Ca6N3HI2 [P-3m1, no. 164]
functional: DFT-r2SCAN
distance to the convex hull: 18 meV per atom
crystal binding energy relative to isolated atoms: 3.86 eV atom⁻¹
ρ: 3.63 g/cm³
formation energy per atom including spin-orbit coupling: -1.213 eV atom⁻¹